Compound	Symmetry	Theory	Scattering efficiency of the most intense Raman band [×10⁻⁹ per cm per sr]	Total Raman efficiency S_tot [×10⁻⁹ per cm per sr]
CrRh3	Pm-3m, #221	DFT (r2SCAN)	0	0
CsCl-type VMn	-	DFT (r2SCAN)	0	0
MnPt	P4/mmm, #123	DFT (r2SCAN)	0	0